Calculated properties

Calculations on CdBeS2 (#122) with r²SCAN+rVV10 yield a conventional cell volume (16 atoms) of 301.4 Å³.

Calculations on IrNiCu2 (#25) with MACE-MPA-0 (machine-learned potential) yield a unit cell volume (Z = 1) of 49.77 Å³ and a volume per atom of 12.44 Å³.